* Mn4FeAl5 (P4/mmm, No. 123): r2SCAN meta-GGA shear modulus 73 GPa, Young's modulus 178 GPa